First-principles data

crystal; space group; case; method; RPBE-calculated carbon adsorption energy ΔE_C* [eV]
Ni4FeS4; I-42m; (112) facet; RPBE; 3.09